Simulation summary

We ran EAM (force field) on Al5PtCo2 (I4/mmm) (remark: doubtful: it relaxed to a cell whose proportions differ from the given one's by over 8%) and found that its volume of the unit cell is 232.9 Å³ and its number of formula units Z is 2.
When the zirconium iron carbide ZrFeC2 (P4/nmm) is calculated with PBEsol, the volume of the unit cell (Z = 2) is 79.94 Å³.
When the lithium iron palladium oxide Li2FePdO4 (I-4m2) is calculated with r²SCAN, the volume of the unit cell is 147.8 Å³, the number of atoms in the cell is 16 and the volume per atom is 9.240 Å³.
We ran LDA on lithium tellurite (Cc) and found that its volume of the unit cell is 281.5 Å³ and its number of atoms in the cell is 24.
When CdZnTe2 (P-4m2) is calculated with PBEsol, the volume of the unit cell is 248.2 Å³, the number of atoms in the cell is 8 and the volume per atom is 31.03 Å³.
We ran r²SCAN on strontium tellurite (Pnma) and found that its volume of the unit cell (Z = 4) is 346.0 Å³.
When Re3SnS6Se2 (P3m1) is calculated with r2SCAN+D3(BJ), the volume of the unit cell is 239.1 Å³ and the number of atoms in the cell is 12.
We ran MACE-MPA-0 (machine-learned potential) on BeCd3Te4 (I-42m) and found that its volume of the unit cell is 523.7 Å³ and its number of formula units Z is 2.
When intermetallic LaAg2Al2 (P4/nmm) is calculated with r²SCAN, the volume of the unit cell (Z = 2) is 213.5 Å³.
We ran MACE-MPA-0 (machine-learned potential) on ordered Ge0.5Si2.5N4 (I-4) and found that its volume of the unit cell (28 atoms) is 281.5 Å³.
We ran HSE06+D3 on C10H2F4O2Se (P-1) and found that its volume of the unit cell is 468.5 Å³, its number of atoms in the cell is 38 and its volume per atom is 12.33 Å³.
When the strontium tin carbide SrSnC (P21/c) is calculated with r²SCAN, the volume of the unit cell is 1980 Å³, the number of formula units Z is 24 and the volume per atom is 27.50 Å³.